{"compound": "ZnAlON", "space_group": "Pca21", "method": "DFT (r2SCAN)", "ε(0)": 8.4}
{"compound": "In3SeF7", "space_group": "P3m1", "system": "2D slab, 1-layer", "method": "r²SCAN+D3(BJ)", "energy of cleavage [J m-2]": 0.10}